Simulation summary

monoclinic Al6WTaTi4 (C2/m, #12) by HSE12s+SOC => cell volume V (Z = 2) 380.1 Å³
monoclinic Nb2Ta9 (C2/m, #12) by PBEsol => cell volume V (22 atoms) 388.3 Å³
tetragonal HgP2 (P43212, #96) by r²SCAN => cell volume V 553.0 Å³, number of formula units Z 8
rhombohedral WSTe (R3m, #160) by SevenNet-0+D3(BJ) (machine-learned potential) => cell volume V (hexagonal axes, 18 atoms) 362.8 Å³
trigonal CdMg2O3 (P-3m1, #164) by PBEsol => cell volume V (6 atoms) 63.42 Å³
monoclinic SnIr2Ca2 (C2/c, #15) by r²SCAN => cell volume V 448.2 Å³, number of atoms in the cell 20
orthorhombic RuNa2ONBr5 (Pmn21, #31) by r²SCAN+rVV10 => cell volume V 512.8 Å³, number of atoms in the cell 20, volume per atom 25.64 Å³
cubic Mo3Ta (Pm-3n, #223) by TPSS => cell volume V (8 atoms) 132.0 Å³
Ni4VO8 (R3m) by r²SCAN => cell volume V (hexagonal axes) 402.5 Å³, number of formula units Z 3, volume per atom 10.32 Å³
orthorhombic PtHf2Si3 (Fmmm, #69) by r²SCAN => cell volume V 797.1 Å³, number of atoms in the cell 48, volume per atom 16.61 Å³
K2Au3 (Immm) by r²SCAN => cell volume V 269.8 Å³, number of atoms in the cell 10
V2PdAsS4 (P-3m1) by r²SCAN => cell volume V (8 atoms) 133.2 Å³
Mg (Im-3m) by PBE => cell volume V (2 atoms) 45.75 Å³, volume per atom 22.88 Å³
monoclinic SnGe3Se4 (Pm, #6) by r²SCAN+rVV10 => cell volume V (8 atoms) 196.1 Å³
orthorhombic ZrHfCo4Ge4 (Cmmm, #65) by PBEsol => cell volume V 283.5 Å³, number of formula units Z 2, volume per atom 14.18 Å³
tetragonal RhIr5 (P4/mmm, #123) by PBEsol => cell volume V 83.76 Å³, number of formula units Z 1, volume per atom 13.96 Å³